{"formula": "Ti2VMo2", "sg": "R-3m", "case": "at 6 GPa", "xc": "HSE12s", "theoretical bandgap [eV]": 0.00}